Computed values

We ran r²SCAN+rVV10 on melt-quenched amorphous 81.8In2O3-18.2WO3 (mol%) (remark: a learned potential made the glass) and found that its phonon entropy Sph (T = 300 K) is 2.68 k_B per atom and its zero-point energy (ZPE) is 62.0 meV per atom.

When melt-quenched amorphous Si0.35Al0.26Mg0.23B0.16O0.669N0.594 is calculated with r²SCAN+rVV10 (remark: a learned potential made the glass), the phonon entropy Sph (T = 300 K) is 1.50 k_B per atom and the zero-point energy (ZPE) is 102 meV per atom.

We ran r²SCAN+rVV10 on melt-quenched amorphous Si0.71Y0.2La0.09O1.087N0.512 (remark: a learned potential made the glass) and found that its phonon entropy Sph (T = 300 K) is 1.84 k_B per atom and its zero-point energy (ZPE) is 93.8 meV per atom.

When melt-quenched amorphous 42.9Ga2O3–57.1SnO2 (mol%) is calculated with r²SCAN+rVV10 (remark: a learned potential made the glass), the phonon entropy Sph (T = 300 K) is 2.31 k_B per atom and the zero-point energy (ZPE) is 70.4 meV per atom.